| crystal | space group | system | theory | remark | result |
|---|---|---|---|---|---|
| Mg4ZnSSe4 | No. 1 | -3% uniaxial strain along [001] | r2SCAN | - | electron band mass 0.21 m₀ |
| SnPt3Te8 | No. 12 | - | LDA | doubtful: it includes the strain energy of another functional's geometry | E_form -0.34 eV per atom |
| CaFe2PN | No. 63 | - | r2SCAN | - | bare plasma frequency ω_pl 0.73 eV; RMS Fermi velocity 1.91 ×10⁵ m/s; ρλ 206 ×10⁻¹⁶ Ω m²; minimum plasma frequency 0.51 eV; largest principal plasma frequency 0.95 eV; product of bulk resistivity and mean free path (ρ_0λ) along the optimal axis 144 ×10⁻¹⁶ Ω m² |
| Ni2B | No. 12 | - | SevenNet-0 (machine-learned potential) | without LO-TO splitting | highest phonon wavenumber at q = 0 (without LO–TO splitting) 606 cm^-1 |
| KCaSiO3(OH) | No. 4 | - | r2SCAN | - | minimum H–O interatomic distance 1.02 Å; minimum Si–O interatomic distance 1.62 Å; minimum Ca–O interatomic distance 2.29 Å; minimum K–O interatomic distance 2.57 Å |
| Rb2AuCuTe2 | P-6m2 | - | MACE-MPA-0 (machine-learned potential) | without LO-TO splitting | highest phonon wavenumber at q = 0 (without LO–TO splitting) 153 cm^-1 |
| Sc5Rh4Pt | P4/mmm | - | r2SCAN | - | average QTAIM charge of Sc 1.60 e; average QTAIM charge of Rh -1.57 e; average QTAIM charge of Pt -1.71 e |
| Ba2MnPuO6 | No. 225 | - | HSE06 | - | computed VBM–CBM gap 0.63 eV |
| CsPuBr2Cl6 | No. 2 | - | HSE06 | - | computed minimum vertical gap between the valence and conduction bands 1.66 eV |
| InAlGe2 | No. 123 | - | r2SCAN | - | cell volume per atom 20.4 A^3/atom |
| Fe2Al3 | No. 164 | - | PBEsol | not the ground state | lowest zone-center optical phonon frequency (negative if imaginary) 124.0 cm^-1 |
| Cu2PdSe3 | C2/m | - | r2SCAN | - | density of states at the Fermi level 0.69 per eV per atom |
| Co2PdPt8 | No. 12 | - | r2SCAN with spin–orbit coupling | - | spin magnetization 0.50 T |
| Cu2Sb | No. 129 | - | r2SCAN with spin–orbit coupling | The undoped crystal's own electrons and holes change the coefficient by 10 μV/K or more up to 10²¹ per cm³ at 300 K, up to 10²¹ at 600 K and up to 10²¹ at 900 K, and the second set's often at heavier doping and lower temperature too. Those values hang on the overlap, and on giving electrons and holes the same relaxation time. r2SCAN can close a real gap | S (undoped, 300 K) 2 μV K⁻¹; S (undoped, 600 K) 3 μV K⁻¹; S (undoped, 900 K) 5 μV K⁻¹ |
| SrScHf4Pt4Cu2Sn5Sb | P3m1 | - | HSE06 | - | computed minimum vertical gap between the valence and conduction bands 0.54 eV |
| Pd3S | No. 63 | spin-orbit: if heavy | r2SCAN | - | minimum over directions of the phonon-limited resistivity ρ at room temperature (r2SCAN, with SOC correction if any) 18.40 uOhm cm; resistivity anisotropy ρ_max/ρ_min (r2SCAN, with any spin-orbit correction) 2.63; electron-phonon resistivity at 77 K in the Ziman approximation 5.40 uOhm cm; d ln ρ_e-ph/dT at room temperature (r2SCAN, SOC-corrected where applicable) 0.360 % per K; Drude relaxation time at room temperature (r2SCAN, with any spin-orbit correction) 20.8 fs; Drude plasma frequency from r2SCAN, SOC-corrected where applicable 2.80 eV |